First-principles data

compound	space group	method	result
rhombohedral CsClI6	#166	DFT-LDA	unit cell volume (hexagonal axes) 996.6 Å³; number of formula units Z 3
Li2HgSiSe4	Pmn21	PET-OMAD-S (machine-learned potential)	volume of the conventional unit cell 378.8 Å³; number of formula units Z 2
TiNiGePb	Pmn21	PET-OMat-S (machine-learned potential)	unit-cell volume 149.5 Å³; number of atoms in the cell 8
wurtzite ZnS	P63mc	DFT-LDA	unit cell volume 75.87 Å³; number of formula units Z 2
monoclinic MgCdZnTe3	#5	DFT (PBEsol)	unit cell volume 381.3 Å³; number of formula units Z 2
tetragonal lanthanum oxyiodide (LaOI)	#129	vdW-DF2	conventional cell volume (6 atoms) 175.8 Å³; volume per atom 29.30 Å³
rhombohedral MgTiSe3	#148	DFT (PBEsol)	volume of the unit cell (hexagonal axes) 649.8 Å³; number of atoms in the cell 30
orthorhombic SnWO5	#26	DFT (PBEsol)	cell volume 184.5 Å³; number of formula units Z 2
hexagonal Bi2Si3O9	#176	r2SCAN meta-GGA	unit cell volume 385.6 Å³; number of atoms in the cell 28
cubic Cu3In	#221	DFT (PBEsol)	volume of the unit cell (4 atoms) 54.45 Å³; volume per atom 13.61 Å³
tetragonal In2AlAs3	#119	DFT (PBEsol)	volume of the unit cell 314.5 Å³; number of formula units Z 2
cubic Rb2SeCl6	#225	PET-MAD-S 1.6 (machine-learned potential)	unit-cell volume (36 atoms) 1024 Å³; volume per atom 28.44 Å³
Zr2GeC MAX phase	-	r2SCAN meta-GGA	unit cell volume 132.5 Å³; number of formula units Z 2; volume per atom 16.56 Å³
rhombohedral Cs2ZrBr3I3	#160	r2SCAN meta-GGA	unit cell volume (hexagonal axes, 27 atoms) 1135 Å³
Ge	Cmmm	MACE-MPA-0 (machine-learned potential)	cell volume 39.15 Å³; number of atoms in the cell 2
tetragonal IrCo2NiGe2	#115	DFT (PBE)	cell volume V (Z = 1) 81.35 Å³
SrNiF6	R-3	r2SCAN meta-GGA	unit cell volume (hexagonal axes) 284.9 Å³; number of formula units Z 3
SiC	R-3m	PET-MAD-S 1.6 (machine-learned potential)	volume of the conventional unit cell (hexagonal axes, Z = 6) 129.6 Å³
orthorhombic Li2Ga2O(BO3)2	#40	r2SCAN meta-GGA	unit-cell volume 619.8 Å³; number of formula units Z 4
CsTaS4	Cc	HSE06 hybrid DFT	volume of the unit cell (Z = 4) 733.4 Å³; volume per atom 30.56 Å³
cubic V6IrGa	#200	rVV10	volume of the conventional unit cell (8 atoms) 110.5 Å³
vacancy-ordered double perovskite cesium platinum iodide	-	r2SCAN meta-GGA	volume of the conventional unit cell (36 atoms) 1548 Å³
triclinic CaAg4O3	#2	r2SCAN meta-GGA	unit-cell volume 1318 Å³; number of atoms in the cell 80
trigonal SnPt2SSe5	#156	r²SCAN+D3(BJ)	cell volume 201.2 Å³; number of atoms in the cell 9
trigonal VNbCN	#156	DFT (PBEsol)	unit cell volume 39.44 Å³; number of atoms in the cell 4
rhombohedral HgZnSe2	#160	PBEsol+D3	cell volume (hexagonal axes) 306.0 Å³; number of formula units Z 3
monoclinic ordered InSe0.5S0.5	#8	r²SCAN+rVV10	unit-cell volume 222.6 Å³; number of atoms in the cell 8
trigonal GaBPSb	#156	DFT (PBEsol)	unit-cell volume 75.99 Å³; number of atoms in the cell 4
troilite iron(II) sulfide	-	r²SCAN+rVV10	unit cell volume 356.2 Å³; number of formula units Z 12
orthorhombic CdHg3S2Te2	#35	Stillinger-Weber (force field)	volume of the unit cell 465.2 Å³; number of formula units Z 2
orthorhombic BaAl2Se2S2	#66	r²SCAN+rVV10	conventional cell volume 756.6 Å³; number of formula units Z 4; volume per atom 27.02 Å³
rhombohedral Y2ScAlO6	#146	MACE-MPA-0 (machine-learned potential)	volume of the conventional unit cell (hexagonal axes) 372.4 Å³; number of formula units Z 3